First-principles data

Q: What does MACE-MPA-0 (machine-learned potential) give for Pb$_2$ZnSnSe$_4$ in P2/m?
A: The unit cell volume (Z = 1) is 212.5 Å³.

Task: estimate the r²SCAN+U result for Fe$_2$O(AsO$_4$) in Pnnm.
Answer: unit cell volume (32 atoms) 428.2 Å³ and volume per atom 13.38 Å³

Q: What does DFT (r2SCAN) give for CaIrZnSn in Cmc2$_1$?
A: The unit cell volume (16 atoms) is 327.2 Å³ and the volume per atom is 20.45 Å³.

Q: What does DFT (r2SCAN) give for BaBi$_2$S$_3$O$_3$ in Cm?
A: The unit cell volume is 396.8 Å³ and the number of atoms in the cell is 18.

Task: estimate the hybrid DFT (HSE06) result for Ag$_4$Al in I4/m.
Answer: unit cell volume 171.0 Å³ and number of atoms in the cell 10

Q: What does DFT (LDA) give for HfZrC$_2$ in R-3m?
A: The unit cell volume (hexagonal axes) is 146.6 Å³ and the number of formula units Z is 3.

Q: What does DFT (r2SCAN) give for ScMoN$_2$ in R-3?
A: The unit cell volume (hexagonal axes) is 794.2 Å³, the number of formula units Z is 18 and the volume per atom is 11.03 Å³.

Q: What does DFT (PBEsol) give for Ta$_4$Ni in I4/m?
A: The unit cell volume is 163.6 Å³ and the number of atoms in the cell is 10.

Q: What does MACE-MPA-0 (machine-learned potential) give for hexagonal BaTiO3 in P63/mmc?
A: The unit cell volume (30 atoms) is 408.5 Å³.

Task: estimate the r²SCAN+rVV10 result for TlC$_3$F in R-3m.
Answer: unit cell volume (hexagonal axes, 30 atoms) 476.7 Å³

Q: What does DFT (r2SCAN) give for Ti$_4$PTe$_5$ in C2/m?
A: The unit cell volume (Z = 2) is 474.6 Å³.

Q: What does PET-OMat-S (machine-learned potential) give for Zr$_5$Ti$_3$Au$_2$Ag$_2$ in Imm2?
A: The unit cell volume is 478.0 Å³ and the number of formula units Z is 2.

Q: What does SCAN give for monticellite (calcium magnesium orthosilicate)?
A: The unit cell volume is 336.6 Å³, the number of atoms in the cell is 28 and the volume per atom is 12.02 Å³.

Q: What does r²SCAN+rVV10 give for Ag$_2$CdSiS$_4$ in I-42m?
A: The unit cell volume is 351.0 Å³ and the number of formula units Z is 2.

Q: What does PET-MAD-S 1.6 (machine-learned potential) give for Ti$_3$Al$_5$ in Pmm2?
A: The unit cell volume (Z = 1) is 130.4 Å³ and the volume per atom is 16.30 Å³.

Q: What does DFT (PBEsol) give for wurtzite magnesium selenide?
A: The unit cell volume is 104.6 Å³ and the number of atoms in the cell is 4.

Task: estimate the PET-OMat-S+D3(BJ) (machine-learned potential) result for Ga3InAs3Sb in Cm.
Answer: unit cell volume 410.9 Å³ and number of atoms in the cell 16

Task: estimate the MS-B86bl result for BaMgS$_2$O$_8$ in P-3m1.
Answer: unit cell volume (Z = 1) 177.4 Å³

Task: estimate the DFT (r2SCAN) result for Cs2Ni3S4 in Fmmm.
Answer: unit cell volume 883.1 Å³ and number of atoms in the cell 36

Task: estimate the DFT (r2SCAN) result for CuAu$_3$Zn$_4$ in R-3m.
Answer: unit cell volume (hexagonal axes, Z = 3) 357.8 Å³ and volume per atom 14.91 Å³

Task: estimate the HISS result for Mg$_2$Sc$_2$Pd in I4/mmm.
Answer: unit cell volume (10 atoms) 213.8 Å³

Q: What does PET-MAD-S 1.6 (machine-learned potential) give for ordered Hf$_{0.5}$Zr$_{1.5}$SiC$_3$ in P3m1?
A: The unit cell volume (12 atoms) is 172.4 Å³.

Task: estimate the DFT (PBEsol) result for delafossite LaCuO2 in R-3m.
Answer: unit cell volume (hexagonal axes) 212.2 Å³ and number of atoms in the cell 12

Q: What does PET-MAD-S 1.6 (machine-learned potential) give for In5GaSb6 in C222?
A: The unit cell volume (24 atoms) is 814.0 Å³ and the volume per atom is 33.91 Å³.